Compound	Space group	Theory	Result
monoclinic Ba₃Cr₂O₈	C2	r2SCAN+U shifted to the HSE06 gap	long-wavelength index of refraction 2.01; high-frequency dielectric constant 4.04; optical constant n at 589 nm 2.17; optical birefringence (λ → ∞) 0.042; double refraction for 589 nm light 0.072; lowest photon energy with direct absorption coefficient α_dir ≥ 1 μm⁻¹ 2.32 eV
monoclinic C₈H₈N₂S₂	P2₁/c	r2SCAN+rVV10 shifted to the HSE06 gap	long-wavelength index of refraction 1.97; high-frequency dielectric constant 3.87; optical constant n at 589 nm 2.07; optical birefringence (λ → ∞) 0.446; double refraction for 589 nm light 0.535; constringence 12
monoclinic RbLiZrS₃	P2₁/m	r2SCAN shifted to the HSE06 gap	long-wavelength index of refraction 2.28; high-frequency dielectric constant 5.19; optical constant n at 589 nm 2.47; optical birefringence (λ → ∞) 0.218; double refraction for 589 nm light 0.338; lowest photon energy with direct absorption coefficient α_dir ≥ 1 μm⁻¹ 2.62 eV
orthorhombic K₄SnTe₂Se₂	Pnma	r2SCAN+rVV10 shifted to the HSE06 gap	long-wavelength index of refraction 2.14; high-frequency dielectric constant 4.60; optical constant n at 589 nm 2.34; optical birefringence (λ → ∞) 0.070; double refraction for 589 nm light 0.164; lowest photon energy with direct absorption coefficient α_dir ≥ 1 μm⁻¹ 2.48 eV